DFT results

We ran PBEsol on beta-strontium carbodiimide (at 4 GPa) and found that its volume change is -5.702 %.

We ran r2SCAN+D3(BJ) on ε-indium(II) selenide (at 6 GPa) and found that its volume change is -12.99 %.

When TiSTe [P-6m2] (at 1.5 GPa) is calculated with r2SCAN+D3(BJ), the volume change is -3.842 %.

We ran r2SCAN on Li2ClBr [P-4m2, tetragonal] (at 2 GPa) and found that its volume change is -7.023 %.

When PbGeAs2 [I-42d, tetragonal] (at 3 GPa) is calculated with r2SCAN, the volume change is -7.027 %.

When FeCo2PtN [P4/mmm] (at 3 GPa) is calculated with PBEsol, the volume change is -1.122 %.

We ran HSE06 on Cd2Zn3S2Te3 [R3m, rhombohedral] (at 0.5 GPa) and found that its volume change is -0.959 %.

When ZrPd8 [I4/mmm] (at 8 GPa) is calculated with r2SCAN, the volume change is -3.871 %.